Computed values

[r²SCAN] Ti4NbPd3 (P4/mmm): energy above hull = 50 meV/atom, cohesive energy = 5.08 eV/atom, states at Fermi level = 0.79 per eV per atom, unenhanced Sommerfeld coefficient = 14.96 mJ/(mol K²), density = 7.78 g/cm³